Task: estimate the r2SCAN result for tetragonal Sc2HfZn [P4/mmm, No. 123].
Answer: unit cell volume (Z = 1) 83.68 Å³

Task: estimate the HSE06 result for tetragonal niobium arsenide [P4/nmm, No. 129].
Answer: unit cell volume 68.16 Å³ and number of formula units Z 2

Task: estimate the r2SCAN result for tetragonal Na4LiAlSe4 [I-4, No. 82].
Answer: unit cell volume (20 atoms) 499.6 Å³ and volume per atom 24.98 Å³

Task: estimate the r2SCAN result for CsTlGeCl5Br [Imm2].
Answer: unit cell volume (Z = 2) 527.9 Å³ and volume per atom 29.33 Å³

Task: estimate the r2SCAN result for trigonal Ir2NiSi2 [P3m1, No. 156].
Answer: unit cell volume 149.3 Å³ and number of formula units Z 2

Task: estimate the BEEF-vdW result for orthorhombic perovskite lanthanum gallate.
Answer: unit cell volume (20 atoms) 247.6 Å³ and volume per atom 12.38 Å³

Task: estimate the r2SCAN result for hexagonal CaInGe [P63/mmc, No. 194].
Answer: unit cell volume (Z = 2) 144.0 Å³ and volume per atom 24.00 Å³

Q: What does r2SCAN+rVV10 give for Cs2AgSbTe4 [Fddd]?
A: The unit cell volume (Z = 8) is 2529 Å³.

Q: What does PET-OMat-S (machine-learned potential) give for cubic europium(II) hydride [Fm-3m, No. 225]?
A: The unit cell volume is 178.7 Å³ and the number of formula units Z is 4.

Q: What does PBEsol give for Mn5FeSn2 [Amm2]?
A: The unit cell volume (Z = 2) is 210.5 Å³ and the volume per atom is 13.15 Å³.

Task: estimate the LDA result for rock-salt yttrium monosulfide [Fm-3m, No. 225].
Answer: unit cell volume (Z = 4) 158.4 Å³ and volume per atom 19.80 Å³

Task: estimate the r2SCAN result for orthorhombic Ti4CrCuGe5 [I222, No. 23].
Answer: unit cell volume 667.5 Å³ and number of formula units Z 4

Q: What does r2SCAN+rVV10 give for Cs8PdI6 [P4/mmm]?
A: The unit cell volume is 715.9 Å³ and the number of atoms in the cell is 15.

Task: estimate the PBE+D3(BJ) result for CdHgI4 [P-4m2].
Answer: unit cell volume (6 atoms) 241.5 Å³

Task: estimate the PBEsol result for AuCu3-type YIn3.
Answer: unit cell volume (4 atoms) 94.41 Å³ and volume per atom 23.60 Å³

Task: estimate the PET-OMat-S (machine-learned potential) result for hexagonal IrPd [P-6m2, No. 187].
Answer: unit cell volume (Z = 1) 29.68 Å³

Task: estimate the r2SCAN result for tetragonal ordered ZnGe0.5Si0.5P2 [I-4, No. 82].
Answer: unit cell volume 310.4 Å³, number of atoms in the cell 16 and volume per atom 19.40 Å³

Task: estimate the HISS result for orthorhombic Sc4SnSe3 [Cmmm, No. 65].
Answer: unit cell volume 343.3 Å³ and number of formula units Z 2

Q: What does LDA give for Ac2AlInTe4 [Pm]?
A: The unit cell volume is 246.4 Å³ and the number of formula units Z is 1.

Task: estimate the r2SCAN result for monoclinic La2NiFeO6 [P21/c, No. 14].
Answer: unit cell volume (20 atoms) 234.4 Å³

Q: What does PBEsol give for tetragonal Nb2Ti2BiSb [I4mm, No. 107]?
A: The unit cell volume (12 atoms) is 238.4 Å³.

Task: estimate the PBE result for monoclinic Na2ZnSnO4 [Pc, No. 7].
Answer: unit cell volume 243.0 Å³, number of atoms in the cell 16 and volume per atom 15.19 Å³

Task: estimate the PET-OMat-S (machine-learned potential) result for K3NbSe2Te2 [Fmm2].
Answer: unit cell volume (32 atoms) 1209 Å³

Q: What does r2SCAN+rVV10 give for kaolinite (Al2Si2O5(OH)4)?
A: The unit cell volume is 162.0 Å³ and the number of formula units Z is 1.